Simulation summary

Q: What does HSE06+D3 give for InSnSe3 in R-3?
A: The HSE06 differential Raman cross section per unit volume of the most intense peak above 50 cm⁻¹ is 7737.8 10⁻⁹ per cm and steradian, the HSE06 differential Raman cross section per unit volume summed over all non-LO lines above 50 cm⁻¹ is 20727.0 10⁻⁹ per cm and steradian, the area of the most intense Raman band as a percentage of the total spectral area (HSE06) is 37 % and the highest zone-centre vibrational wavenumber from HSE06, excluding the LO shift is 250 cm-1.